DFT results

## Ag5CuF6 (P-1, No. 2)
r²SCAN results
plasma frequency ω_p: 2.11 eV
RMS Fermi velocity: 3.46 ×10⁵ m/s
figure of merit ρ_0λ: 41.5 ×10⁻¹⁶ Ω m²
minimum plasma frequency: 2.01 eV
highest plasma frequency ω_p in any direction: 2.28 eV
ρ_0λ along the best axis: 35.9 ×10⁻¹⁶ Ω m²

## La2SH4 (R-3m, No. 166), at the lattice parameters of Ac2SH4
r²SCAN results
lowest zone-center optical phonon frequency (negative if imaginary): 67.82 cm⁻¹
direction-averaged optical dielectric constant: 6.031
directionally averaged long-wavelength refractive index: 2.456
extraordinary minus ordinary refractive index: -0.088

## AgAlSiTe2Se2 (C2, No. 5)
MACE-MPA-0 (machine-learned potential) results
compression modulus: 32 GPa

## Cs2LiVSe4 (Fddd, No. 70)
r2SCAN+rVV10 shifted to the HSE06 gap results
long-wavelength refractive index: 2.27
optical dielectric constant: 5.14
index of refraction at 589 nm: 2.74
optical birefringence (λ → ∞): 0.064
birefringence (λ = 589 nm): 0.428
direct-transition absorption onset at α = 1 × 10⁴ cm⁻¹: 2.11 eV

## tetragonal Nb3Si(110)/rhombohedral AlF3(01-12) stack
r2SCAN+rVV10 results
remark: this method failed a lab check: work of separation
work of separation: 1.09 J/m2

## NiPt2Au (P4mm, No. 99)
r²SCAN results
average QTAIM atomic volume of Ni: 10.1 Å3
average QTAIM atomic volume of Pt: 16.0 Å3
average QTAIM atomic volume of Au: 16.7 Å3

## InZr4N3 (P6_3/mmc, No. 194)
r²SCAN results
ratio of absorption cross-section to particle volume for a small sphere suspended in water at wavelengths of 400 to 700 nm: 20 μm²/μm³
ratio of absorption cross-section to particle volume for a small sphere suspended in water at wavelengths of 700 to 1350 nm: 3.7 μm²/μm³

## CaAgRhH6 (F-43m, No. 216), ε = +1.5% along [001], all other strain components zero
HSE06+BSE results
real part of the complex refractive index at 589 nm with excitonic effects: 2.467

## SrGa2NpBr8 (P2/m, No. 10)
r2SCAN+rVV10 results
electron density-of-states effective mass: 15 mₑ
effective density of states for electrons at T = 300 K: 1.4e+21 cm^-3
E(next same-spin CB) − E(lowest CB): 0.00 eV
effective mass of a hole (m*_h): 2.7 mₑ
DOS effective mass m*_DOS (holes): 3.2 mₑ
N_v at 300 K: 1.4e+20 cm^-3

## CaAl2TiO6 (C2/c), holes
HSE06 + spin-orbit coupling results
remark: The holes are so heavy that they may hop rather than move in bands, which the calculation assumes
maximum power factor divided by relaxation time at 300 K: 6.4 ×10¹⁰ W/(m K² s)
maximum power factor divided by relaxation time at 600 K: 7.3 ×10¹⁰ W/(m K² s)
maximum power factor divided by relaxation time at 900 K: 8.3 ×10¹⁰ W/(m K² s)

## BaPtAl6 (P4/mmm), neutral Ba vacancy, 32-atom cell
HSE results
N(E) within ~0.4 eV of E_F: 0.274 states/eV per atom

## Sr3Rh2Sn7 (Cmmm)
r²SCAN results
Im ε_inter at ħω = 3 eV: 13
Im ε_inter at ħω = 5 eV: 6.4

## Na6WP4 (P6_3mc, No. 186)
r²SCAN results
powder d_eff: 27.7 pm/V
maximum SHG coefficient d for parallel pump and harmonic polarizations: 62.5 pm/V
Miller δ: 0.270 pm/V

## Hf2Ga2Al (C2/m, No. 12)
r²SCAN results
E_form: -0.54 eV per atom

## Ba6Sb2NSe (P2_1/c, No. 14)
r2SCAN+rVV10 results
magnitude of e²qQ/h at the N site: 0.630 MHz
maximum nitrogen nuclear quadrupole resonance (NQR) frequency: 0.565 MHz
selenium electric field gradient (V_zz): -3.82 ×10²¹ V/m²
Se-site field-gradient asymmetry parameter: 0.92

## CsHoMgCl6 (P312, No. 149)
r2SCAN+rVV10 shifted to the HSE06 gap results
remark: 4f levels left out
direct-transition absorption onset at α = 1 × 10⁴ cm⁻¹: 6.84 eV
calculated excess of the optical onset over the energy gap: 0.03 eV
direct-transition absorption onset at α = 10 × 10⁴ cm⁻¹: 6.96 eV
direct-transition absorption coefficient α(589 nm): 0.00 per μm
ideal PCE at 0.5 μm absorber thickness (direct transitions only): 0.0 %

## Sr2Cu4InGe3 (P-4m2, No. 115)
r²SCAN results
average net Bader charge per Sr atom: 1.37 e
average net Bader charge per Cu atom: -0.29 e
average net Bader charge per In atom: 0.09 e
average net Bader charge per Ge atom: -0.56 e

## MgCoSn (P4/nmm, No. 129)
r²SCAN results
compression modulus: 67 GPa

## K2Hf(OH)6 (R-3)
r2SCAN+rVV10 results
energy above the hull (EAH): 6 meV per atom
cohesive energy (E_coh): 4.48 eV per atom
crystallographic density D_x: 3.80 g/cm³
DFT+SOC formation energy: -1.836 eV per atom

## Y3Al5O12 (Ia-3d, No. 230), Ge hopping between interstitial positions, garnet, +4 charge state
HSE results
remark: r2SCAN's barrier changed by -0.59 eV from the smaller supercell to the larger, so it may not be converged in the cell's size; In r2SCAN a form with the displaced host atom further from the guest, or the host further rearranged, lies up to 0.6 eV below the lowest compact form
three-dimensional migration energy: 1.39 eV

## Pd2Pt6Zn (P42/mnm)
r²SCAN results
bare intraband plasma frequency ħω_p: 4.89 eV
minimum unscreened plasma energy over polarizations: 4.64 eV
−Re(ε)/Im(ε) at a wavelength of 633 nm: 1.0
percentage of solar radiation absorbed by an opaque slab: 23 %
luminous transmittance T_lum for a 10 nm thin film: 21 %
hyperbolic bandwidth: 0.00 eV

## YBi3V4O16 (C222, No. 21)
r²SCAN results
yttrium electric field gradient (V_zz): 3.86 ×10²¹ V/m²
Y-site field-gradient asymmetry parameter: 0.28

## layered perovskite K2MgF4, hole transport
r2SCAN + spin-orbit coupling results
remark: The holes are so heavy that they may hop rather than move in bands, which the calculation assumes
thermopower at 300 K for a doping level of 1e+18 cm⁻³: 764 μV K⁻¹
thermopower at 300 K for a doping level of 1e+19 cm⁻³: 566 μV K⁻¹
thermopower at 300 K for a doping level of 1e+20 cm⁻³: 369 μV K⁻¹
thermopower at 300 K for a doping level of 1e+21 cm⁻³: 187 μV K⁻¹

## HgCd7Te8 (F-43m, No. 216), conduction electrons
r2SCAN + spin-orbit coupling results
remark: The undoped crystal's own electrons and holes change the coefficient by 10 μV/K or more up to 10¹⁸ per cm³ at 900 K, and the second set's often at heavier doping and lower temperature too. Those values hang on the gap, and on giving electrons and holes the same relaxation time. r2SCAN usually makes a gap too narrow. HSE06 gives these bands a gap of 1.00 eV
maximum power factor divided by relaxation time at 300 K: 1.0 ×10¹⁰ W/(m K² s)
maximum power factor divided by relaxation time at 600 K: 2.8 ×10¹⁰ W/(m K² s)
maximum power factor divided by relaxation time at 900 K: 5.0 ×10¹⁰ W/(m K² s)